Computed values

SevenNet-l3i5+D3(BJ) (machine-learned potential) gives BaSnTi2O6 (Imm2) a cell volume V of 260.2 Å³, a number of atoms in the cell of 20 and a volume per atom of 13.01 Å³.

DFT (r2SCAN) predicts that trigonal BaLaZn2In2 intermetallic (P-3m1) has a unit-cell volume of 172.3 Å³ and a number of formula units Z of 1.

DFT (r2SCAN) gives cubic NaSi2 (sodium silicide) (P4132) a unit cell volume of 258.7 Å³ and a number of formula units Z of 4.

EAM (force field) predicts that cubic TaFe intermetallic (Pm-3m) has a cell volume (Z = 1) of 27.69 Å³.

LAK predicts that trigonal Sn3Si5 (tin silicide) (P3m1) has a cell volume V of 207.9 Å³ and a number of formula units Z of 1.

DFT (r2SCAN) gives monoclinic Ca3Hg2P4 (calcium mercury phosphide) (C2/m) a volume of the conventional unit cell of 400.2 Å³ and a number of atoms in the cell of 18.

r2SCAN+U predicts that monoclinic FeScRuO5 (iron scandium ruthenium oxide) (C2/m) has a unit-cell volume (Z = 12) of 1099 Å³ and a volume per atom of 11.45 Å³.

r2SCAN+D4 gives P4S10 (Cc) a cell volume V (Z = 4) of 1677 Å³.

r2SCAN+rVV10 gives Tl3Sc2PuTe6 (C2/m) a volume of the unit cell of 781.2 Å³ and a number of formula units Z of 2.

DFT (PBEsol) predicts that trigonal RbHgGaF6 (rubidium mercury gallium fluoride) (P312) has a volume of the conventional unit cell (Z = 1) of 164.0 Å³ and a volume per atom of 18.22 Å³.

r2SCAN+rVV10 gives orthorhombic LiBaGe2 (lithium barium germanide) (Pnma) a unit cell volume (16 atoms) of 404.6 Å³ and a volume per atom of 25.29 Å³.

DFT (r2SCAN) predicts that orthorhombic BaNiTe3 (barium nickel telluride) (Cmcm) has a unit cell volume of 573.2 Å³ and a number of formula units Z of 4.

MS-PBEl predicts that InGa5Sb6 (R3) has a conventional cell volume (hexagonal axes, 36 atoms) of 1090 Å³.

DFT (r2SCAN) predicts that tetragonal Fe8AuAl intermetallic (P4/mmm) has a conventional cell volume (Z = 4) of 502.8 Å³.

DFT (r2SCAN) predicts that GaTi3N4 (R3m) has a conventional cell volume (hexagonal axes) of 241.4 Å³, a number of atoms in the cell of 24 and a volume per atom of 10.06 Å³.

DFT (r2SCAN) predicts that cubic PtAlSn intermetallic (F-43m) has a unit cell volume of 234.5 Å³, a number of atoms in the cell of 12 and a volume per atom of 19.54 Å³.